[PET-OMAD-S (machine-learned potential)] clausthalite (PbSe): unit-cell volume (Z = 4) = 227.5 Å³
[DFT (LDA)] AlN in F-43m, No. 216: unit-cell volume = 82.34 Å³, number of atoms in the cell = 8
[rVV10] Sn2GaAlTe2 in P2/m, No. 10: unit-cell volume = 405.2 Å³, number of formula units Z = 2
[DFT-PBEsol] SnCd6O8 in Fm-3m, No. 225: unit-cell volume = 815.9 Å³, number of formula units Z = 4, volume per atom = 13.60 Å³
[DFT-PBEsol] Mg2Si2PSbAs2 in C2: unit-cell volume = 384.7 Å³, number of atoms in the cell = 16
[DFT-PBEsol] In2CuYb in Cmcm, No. 63: unit-cell volume (16 atoms) = 335.4 Å³
[r2SCAN+D3(BJ)] WMo2NbSe8 in Pmm2, No. 25: unit-cell volume (12 atoms) = 249.5 Å³
[PET-OMAD-S (machine-learned potential)] chalcopyrite AlAgSe2 in I-42d, No. 122: unit-cell volume = 385.1 Å³, number of atoms in the cell = 16, volume per atom = 24.07 Å³
[DFT-r2SCAN] InIrO4 in P2/c, No. 13: unit-cell volume (Z = 2) = 140.9 Å³
[MACE-MPA-0 (machine-learned potential)] Ca2P in I41/amd, No. 141: unit-cell volume = 412.5 Å³, number of formula units Z = 4
[DFT-PBEsol] ZnCdMgTe3 in P3m1, No. 156: unit-cell volume (Z = 1) = 190.8 Å³
[DFT-r2SCAN] C15 Al2Sc: unit-cell volume (Z = 8) = 431.5 Å³
[PBE+U] Cr2NdLiO6 in Pmc21, No. 26: unit-cell volume (Z = 2) = 217.0 Å³
[r2SCAN+rVV10] CuBa2LiAs2 in P-6m2, No. 187: unit-cell volume = 307.1 Å³, number of atoms in the cell = 12
[DFT-PBEsol] Al7N4P3 in R3m, No. 160: unit-cell volume (hexagonal axes, 42 atoms) = 594.0 Å³
[DFT-PBEsol] BiAg4Mg4Sb3 in P-43m, No. 215: unit-cell volume = 275.7 Å³, number of atoms in the cell = 12